First-principles data

We ran r2SCAN+rVV10 on C22H20Ag2F6N4O6S2 in P-1, no. 2 and found that its silver 4d occupation number per atom is 9.9, its centroid of the occupied Ag 4d PDOS (E_VBM = 0) is -1.61 eV, its carbon 2p occupation number per atom is 2.7, its centroid of the occupied C 2p PDOS (E_VBM = 0) is -5.24 eV, its oxygen 2p occupation number per atom is 4.8 and its centroid of the occupied O 2p PDOS (E_VBM = 0) is -3.57 eV.
We ran DFT-r2SCAN on Y2CoZn in P21/m, no. 11 and found that its yttrium 4d occupation number per atom is 2.2, its occupied Y 4d band centre relative to EF is -1.64 eV, its cobalt 3d occupation number per atom is 7.9, its occupied Co 3d band centre relative to EF is -1.78 eV, its zinc 3d occupation number per atom is 9.9 and its occupied Zn 3d band centre relative to EF is -7.40 eV.
We ran r2SCAN+rVV10 on Ca3LaTe4 in I4/mmm, no. 139 and found that its lanthanum 5d occupation number per atom is 2.3, its lanthanum 4f occupation number per atom is 0.2, its occupied La 4f band centre relative to EF is -2.92 eV, its tellurium 5s occupation number per atom is 1.8, its occupied Te 5s band centre relative to EF is -12.26 eV and its tellurium 5p occupation number per atom is 5.1.
When La5PdAu2 in Pbam, no. 55 is calculated with DFT-r2SCAN, the gold 5d occupation number per atom is 9.5 and the occupied Au 5d band centre relative to EF is -4.93 eV.